Simulation summary

At the DFT-r2SCAN level, orthorhombic Zr2NiIr (space group Amm2, orthorhombic) shows a spectral reflectance R(λ) at 450 nm of 50 %, a spectral reflectance R(λ) at 550 nm of 54 %, a spectral reflectance R(λ) at 633 nm of 57 % and a spectral reflectance R(λ) at 650 nm of 57 %.

According to DFT-r2SCAN, orthorhombic NiBiSb (space group Pmn2_1, orthorhombic) has an average Bader volume per Ni atom of 14.5 Å3, an average Bader volume per Bi atom of 27.0 Å3 and an average Bader volume per Sb atom of 26.0 Å3.

According to DFT-r2SCAN, orthorhombic Pt3In2Ge (space group Cmcm, orthorhombic) has a σ_abs/V for a small spherical nanoparticle in water at λ = 400–700 nm of 17 μm²/μm³ and a σ_abs/V for a small spherical nanoparticle in water at λ = 700–1350 nm of 6.2 μm²/μm³.

At the DFT-HSE06 level, tetragonal ordered AlAs0.8Sb0.2 (space group I-4, tetragonal) (+2.25% uniaxial strain along [001], other dimensions held) shows a computed lowest direct band-gap energy E_dir of 2.336 eV, an orientationally averaged effective hole mass (harmonic average) of 0.250 m_e, a strain energy of 4.052 meV atom⁻¹ and a uniaxial stress σ (positive in tension) of 2.397 GPa.

At the r2SCAN + SOC level, Al2GeTe (space group I-42d) shows an intrinsic Seebeck coefficient at 600 K of -168 μV/K and an intrinsic Seebeck coefficient at 900 K of -111 μV/K.

At the r2SCAN+rVV10 level, monoclinic Rb2Ra2O3 (space group C2/m, monoclinic) shows a distance between the nearest radium and oxygen atoms of 2.55 Å and a distance between the nearest rubidium and oxygen atoms of 2.81 Å.

According to HSE06 + SOC, electrons in monoclinic Cu2CdGeTeS3 (space group Cm, monoclinic) has a peak τ-scaled power factor σS²/τ at 300 K under the constraint abs(S) ≥ 100 μV K⁻¹ of 1.5 ×10¹⁰ W/(m K² s), a peak τ-scaled power factor σS²/τ at 600 K under the constraint abs(S) ≥ 100 μV K⁻¹ of 6.1 ×10¹⁰ W/(m K² s) and a peak τ-scaled power factor σS²/τ at 900 K under the constraint abs(S) ≥ 100 μV K⁻¹ of 17 ×10¹⁰ W/(m K² s).

At the r2SCAN + SOC level, holes in chalcopyrite GaAs0.5P0.5 (space group I-42d, tetragonal) shows a maximum S²σ/τ at 300 K of 11 ×10¹⁰ W/(m K² s), a maximum S²σ/τ at 600 K of 36 ×10¹⁰ W/(m K² s) and a maximum S²σ/τ at 900 K of 69 ×10¹⁰ W/(m K² s).